Simulation summary

At the r²SCAN level, monoclinic InAl3AsSb3 [No. 8] ((001)-plane biaxial strain: +1%) shows a lowest zone-center optical phonon frequency (negative if imaginary) of 43.90 cm-1.
According to rVV10, Au2BrI [P-421m] (-1% uniaxial strain along [110]) has a lowest zone-center optical phonon frequency (negative if imaginary) of 20.14 cm-1.
At the PET-OMat-S (machine-learned potential) level, hexagonal TiPt6Si4 [No. 187] shows a lowest zone-center optical phonon frequency (negative if imaginary) of 43.57 cm-1.
According to GGA-PBEsol, InMnGaF6 [P312] (-1.5% biaxial strain in the (0001) plane) has a lowest zone-center optical phonon frequency (negative if imaginary) of 54.90 cm-1.
According to GGA-PBEsol, tetragonal Mo2Ag2CoAl3 [No. 99] has a lowest zone-center optical phonon frequency (negative if imaginary) of 99.07 cm-1.
According to GGA-PBEsol, tetragonal Co2PdAl3 [No. 123] has a lowest zone-center optical phonon frequency (negative if imaginary) of 103.3 cm-1.
At the GGA-PBEsol level, sinoite (disilicon dinitride oxide) ((100)-plane biaxial strain: +0.8%) shows a lowest zone-center optical phonon frequency (negative if imaginary) of 167.3 cm-1, an isotropic average of the lattice thermal conductivity tensor at 300 K of 74.41 W m⁻¹ K⁻¹ and a directionally averaged lattice thermal conductivity at 300 K without isotope scattering of 75.53 W m⁻¹ K⁻¹.
At the r²SCAN level, tetragonal Ba2AlO3Br [No. 129] shows a lowest zone-center optical phonon frequency (negative if imaginary) of 32.28 cm-1, an average high-frequency dielectric constant of 3.651, a directionally averaged long-wavelength refractive index of 1.911 and a birefringence Δn (n_e − n_o) of -0.024.
According to GGA-PBEsol, tetragonal bismuth orthoarsenate [No. 88] ((110)-plane biaxial strain: -1.5%) has a lowest zone-center optical phonon frequency (negative if imaginary) of 80.58 cm-1, an average high-frequency dielectric constant of 5.533 and a directionally averaged long-wavelength refractive index of 2.352. As measured, unstrained BiAsO4 (tetrarooseveltite, scheelite type, I41/a) has a refractive index of 2.2 (at 589 nm, mean index).
At the PET-OMat-S (machine-learned potential) level, cubic antiperovskite Ca3GeO [Pm-3m] (+1.5% uniaxial strain along [001]) shows a lowest zone-center optical phonon frequency (negative if imaginary) of 96.74 cm-1.
At the GGA-PBEsol level, tetragonal CaIr2SiGe [No. 107] (ε_biax = +2% in the (100) plane, all other strains zero) shows a lowest zone-center optical phonon frequency (negative if imaginary) of 117.2 cm-1.
At the SevenNet-0 (machine-learned potential) level, TiWO5 [C2/c] shows a lowest zone-center optical phonon frequency (negative if imaginary) of -49.11 cm-1.
At the PET-OMat-S (machine-learned potential) level, hexagonal MgRh5 [No. 189] shows a lowest zone-center optical phonon frequency (negative if imaginary) of 139.4 cm-1.
According to GFN1-xTB (tight binding), trigonal TiPt2S2Se4 [No. 156] ((0001)-plane biaxial strain: -1%) (remark: doubtful: it relaxed to a cell whose proportions differ from the given one's by over 8%) has a lowest zone-center optical phonon frequency (negative if imaginary) of -47.49 cm-1.
At the PET-MAD-S 1.6 (machine-learned potential) level, rhombohedral CaAgZn2 [No. 160] shows a lowest zone-center optical phonon frequency (negative if imaginary) of 59.36 cm-1.
According to HSE06, hexagonal Y2In [No. 194] has a lowest zone-center optical phonon frequency (negative if imaginary) of 66.54 cm-1.
According to r²SCAN+D3(BJ), Zr2SnSe6 [P-3m1] has a lowest zone-center optical phonon frequency (negative if imaginary) of 19.40 cm-1.
At the GGA-PBEsol level, trigonal CsLuS2O8 [No. 164] (remark: doubtful: two programs disagree under PBEsol) shows a lowest zone-center optical phonon frequency (negative if imaginary) of -56.58 cm-1.
At the GGA-PBEsol level, monoclinic Sn3SiGe4 [No. 8] (uniaxially strained by -3% along [001]) shows a lowest zone-center optical phonon frequency (negative if imaginary) of 25.15 cm-1.
At the bond-order (force field) level, wurtzite CdTe [P63mc] (+1.5% shear strain between [11-20] and [1-100]) shows a lowest zone-center optical phonon frequency (negative if imaginary) of 46.19 cm-1.
At the MACE-MPA-0 (machine-learned potential) level, Pd2AuSn [Fm-3m] shows a lowest zone-center optical phonon frequency (negative if imaginary) of 101.3 cm-1.
At the GGA-PBEsol level, tetragonal MgCdSe2 [No. 115] ((100)-plane biaxial strain: +1.5%) shows a lowest zone-center optical phonon frequency (negative if imaginary) of 40.10 cm-1.
According to HSE06, tetragonal Nb2Pd [No. 129] (at a pressure of 2 GPa) has a lowest zone-center optical phonon frequency (negative if imaginary) of 72.40 cm-1.
According to GGA-PBEsol, Pb2Sn2Se2TeS [Cm] (-1.6% uniaxial strain along [010]) (remark: doubtful: this method may have relaxed the cell to another structure than the given one) has a lowest zone-center optical phonon frequency (negative if imaginary) of 35.08 cm-1.
According to PET-OMat-S (machine-learned potential), tetragonal TiIrCu2 [No. 123] has a lowest zone-center optical phonon frequency (negative if imaginary) of 120.7 cm-1.
According to HSE06, orthorhombic Ti3Te [No. 63] has a lowest zone-center optical phonon frequency (negative if imaginary) of 78.76 cm-1.
According to PET-MAD-S 1.6 (machine-learned potential), tetragonal Ga2AsBi [No. 122] (lattice parameters set to Al2AsBi values) has a lowest zone-center optical phonon frequency (negative if imaginary) of 53.32 cm-1.
According to GGA-PBEsol, triclinic CuMg2As2O8 [No. 2] has a lowest zone-center optical phonon frequency (negative if imaginary) of 110.0 cm-1.
At the rVV10 level, rhombohedral YCdNS [No. 166] (lattice parameters set to YZnNS values) shows a lowest zone-center optical phonon frequency (negative if imaginary) of 53.69 cm-1.
According to WC, trigonal LiSrZnF6 [No. 149] ((0001)-plane biaxial strain: +0.75%) has a lowest zone-center optical phonon frequency (negative if imaginary) of 70.10 cm-1.
At the HSE06 level, tetragonal Sc4HfRu [No. 123] shows a lowest zone-center optical phonon frequency (negative if imaginary) of 67.80 cm-1.
At the PET-OMAD-S (machine-learned potential) level, tetragonal Ta8Al [No. 139] ((001)-plane biaxial strain: -0.5%) shows a lowest zone-center optical phonon frequency (negative if imaginary) of 59.88 cm-1.